{"compound": "MgZn₂N₂", "space_group": "P3̄m1", "system": "zinc-on-nitrogen antisite", "method": "r²SCAN with HSE06 band edges", "remark": "further charges may be stable", "zero-phonon line for hole capture in charge state +2 [eV]": 1.09, "E_rel (h⁺ capture at q = +2) [eV]": 0.48, "average phonon energy for hole capture in charge state +2 [meV]": 40, "lower-bound Huang-Rhys factor for capture of a hole by the defect with charge +2": 12.0, "classical nonradiative hole-trapping barrier (defect charge +2 before capture) [eV]": 0.19, "PL band maximum ħω_max for radiative capture of a VBM hole in charge state +2 [eV]": 0.61}
{"compound": "BaSrTa₂O₇", "space_group": "Immm", "method": "r2SCAN meta-GGA", "ρ [g cm⁻³]": 7.31, "E_hull (compound itself excluded from the hull) [meV atom⁻¹]": -12, "cohesive energy E_c [eV atom⁻¹]": 6.93}
{"compound": "BaY₂In₃", "space_group": "P4/mmm", "method": "r2SCAN meta-GGA", "density of states at the Fermi energy [per eV per atom]": 0.63}
{"compound": "TlGeSbBr6", "space_group": "P312", "method": "revTPSS", "orientationally averaged effective hole mass (harmonic average) [m_0]": 0.528}
{"compound": "P4/nmm ZrS(001) on top of R3̄m SrCN₂(011̄2)", "method": "r²SCAN+rVV10", "remark": "this method failed a lab check: work of separation", "work of interfacial separation [J m⁻²]": 0.556}
{"compound": "YZr2Fe9", "space_group": "R-3m", "method": "r2SCAN meta-GGA", "net magnetic moment μ [μB/atom]": 1.52}
{"compound": "Mg₂RuGa", "space_group": "P6₃/mmc", "system": "silver incorporated on the ruthenium sublattice, 1 out of 8", "method": "AM05", "electronic density of states near the Fermi level (within about 0.4 eV) [states/eV per atom]": 0.550}
{"compound": "BaTeSe", "space_group": "Cc", "method": "r²SCAN+rVV10", "mean Ba on-site force constant [N/m]": 63, "mean Te on-site force constant [N/m]": 80, "mean Se on-site force constant [N/m]": 62}
{"compound": "Fe₃Cu₄Ga", "space_group": "P4/mmm", "method": "optB88-vdW", "electronic density of states near the Fermi level (within about 0.2 eV) [states/eV per atom]": 0.688, "spin polarization ratio near the Fermi energy [%]": -56.60, "maximum site-projected spin moment [μB]": 2.673}
{"compound": "SrEuZnTe3", "space_group": "Cmcm", "method": "r²SCAN+rVV10", "ΔE_hull [meV atom⁻¹]": 71, "cohesive energy E_c [eV atom⁻¹]": 3.70, "ρ [g cm⁻³]": 5.85, "formation energy with SOC [eV atom⁻¹]": -1.436}
{"compound": "RhPtIn", "space_group": "P6₃/mmc", "method": "HSE06 hybrid DFT", "theoretical electronic band gap [eV]": 0.00}
{"compound": "Y₂Rh₂Zn₃", "space_group": "C2/m", "method": "r2SCAN meta-GGA", "avg. Bader charge (Y) [e]": 1.64, "avg. Bader charge (Rh) [e]": -1.36, "avg. Bader charge (Zn) [e]": -0.19}
{"compound": "Fm3̄m Cu(100) on top of Cmcm HfGe₂(010)", "method": "r²SCAN+rVV10", "work of interfacial separation [J m⁻²]": 2.94, "shortest nearest-neighbour distance across the interface [Å]": 2.47, "CPD [eV]": 0.692}
{"compound": "BaPtAs", "space_group": "P-6m2", "method": "r²SCAN+rVV10", "density of states at the Fermi energy [per eV per atom]": 0.55}
{"compound": "Pmn2₁ Cu₂HgSiSe₄(110)/P6₃/mmc Zr₂N₂S(0001)", "method": "r²SCAN+rVV10 with HSE06 band edges", "ΔE_v (Cu₂HgSiSe₄ relative to Zr₂N₂S) [eV]": 0.50, "ΔE_c (Cu₂HgSiSe₄ relative to Zr₂N₂S) [eV]": 0.10}
{"compound": "Cu₂MgO₄", "space_group": "I4₁/a", "system": "copper interstitial", "method": "r²SCAN with HSE06 band edges", "remark": "further charges may be stable", "number of unpaired electrons (q = +3)": 0.00, "number of unpaired electrons (q = +2)": 1, "number of unpaired electrons (q = +1)": 0.00}
{"compound": "V₀.₀₆₂Zr₀.₉₃₈O₂", "space_group": "P2₁/c", "system": "random-alloy phase", "method": "r2SCAN meta-GGA", "average Zr–O nearest-neighbor distance [Å]": 2.16, "average V–O nearest-neighbor distance [Å]": 2.09}
{"compound": "C₁₄H₆Br₂O₂", "space_group": "P1̄", "method": "r²SCAN+rVV10", "E_form [eV atom⁻¹]": -0.06}
{"compound": "PtTeBr₂", "space_group": "P1̄", "method": "r²SCAN+rVV10", "ΔE_hull [meV atom⁻¹]": 3, "cohesive energy E_c [eV atom⁻¹]": 3.30, "ρ [g cm⁻³]": 7.47, "formation energy with SOC [eV atom⁻¹]": -0.375}
{"compound": "FeRu₄Al₃", "space_group": "P4/mmm", "method": "GGA-PBEsol", "a-axis resistivity at 300 K [μΩ·cm]": 12, "electrical resistivity along the b axis at 300 K [μΩ·cm]": 13, "c-axis resistivity at 300 K [μΩ·cm]": 24}
{"compound": "La₃YO", "space_group": "Pm3̄m", "method": "r²SCAN+rVV10", "shear elastic modulus [GPa]": 30, "tensile modulus [GPa]": 76}
{"compound": "CoFeF₆", "space_group": "P1̄", "method": "r²SCAN+U", "remark": "without LO-TO splitting", "highest phonon wavenumber at q = 0 (without LO–TO splitting) [cm⁻¹]": 624}
{"compound": "Ga₂BAlN₃As", "space_group": "Pm", "method": "MACE-MPA-0 (machine-learned potential)", "Debye temperature derived from elastic moduli [K]": 499.5}
{"compound": "Y₂RuIr₃Ga₄", "space_group": "P4̄m2", "method": "r2SCAN meta-GGA", "real part of the dielectric function at 633 nm": -2.1, "dielectric loss factor ε″ at 633 nm wavelength": 23}
{"compound": "amorphous Si30Ge29Se22S19", "method": "r²SCAN+rVV10", "remark": "a learned potential made the glass", "mass density [g cm⁻³]": 3.519, "tensile modulus [GPa]": 40.684, "⟨CN⟩": 3.160, "average bond length [Å]": 2.348, "energy of formation ΔE_f [eV atom⁻¹]": -0.170}
{"compound": "Tl₅SbO₅", "space_group": "Cmc2₁", "method": "r²SCAN + spin-orbit coupling", "valence-band spin-splitting energy [meV]": 0.00, "conduction-electron spin splitting [meV]": 0.00, "conduction-band spin-splitting coefficient α [eV Å]": 0.14}
{"compound": "Ta₄FeRh", "space_group": "P4/mcc", "method": "GGA-PBEsol", "electronic density of states near the Fermi level (within about 0.4 eV) [states/eV per atom]": 0.945, "Voigt–Reuss–Hill shear modulus [GPa]": 64.45, "modulus of elasticity (Hill average) [GPa]": 177.4, "elastic tensor component C11 [GPa]": 336.6, "elastic tensor component C12 [GPa]": 218.2, "elastic tensor component C13 [GPa]": 165.0}
{"compound": "RbMgCuTe₂", "space_group": "I4̄m2", "method": "DD-RSH-CAM", "theoretical electronic band gap [eV]": 3.29}
{"compound": "SbAs3Se6", "space_group": "P21/m", "system": "electrons", "method": "r²SCAN + spin-orbit coupling", "remark": "The undoped crystal's own electrons and holes change the coefficient by 10 μV/K or more up to 10¹⁸ per cm³ at 600 K and up to 10¹⁹ at 900 K, and the second set's often at heavier doping and lower temperature too. Those values hang on the gap, and on giving electrons and holes the same relaxation time. r2SCAN usually makes a gap too narrow. HSE06 gives these bands a gap of 0.91 eV", "absolute Seebeck coefficient S(T = 300 K) at doping level N = 1e+18 cm⁻³ [μV K⁻¹]": -422, "absolute Seebeck coefficient S(T = 300 K) at doping level N = 1e+19 cm⁻³ [μV K⁻¹]": -230, "absolute Seebeck coefficient S(T = 300 K) at doping level N = 1e+20 cm⁻³ [μV K⁻¹]": -68, "absolute Seebeck coefficient S(T = 300 K) at doping level N = 1e+21 cm⁻³ [μV K⁻¹]": -21}
{"compound": "YFeF₆", "space_group": "Fm3̄m", "method": "r²SCAN + spin-orbit coupling", "magnetocrystalline anisotropy constant [MJ/m³]": -0.060, "magnetic anisotropy energy (MAE) [meV per magnetic atom]": -0.052}
{"compound": "Sr₂GaSnN", "space_group": "P2₁/m", "method": "r²SCAN+rVV10", "total DOS at the Fermi energy calculated with SOC [per eV per atom]": 0.06}
{"compound": "Ga₂TeSe₄", "space_group": "C2/m", "method": "PET-OMAD-S+D3(BJ) (machine-learned potential)", "remark": "doubtful: the cell and its end members may not have kept one structure", "energy of mixing ΔE_mix (reference states: Ga₂Se₅ and Ga₂Te₅, both in space group C2/m) [meV atom⁻¹]": -59.62}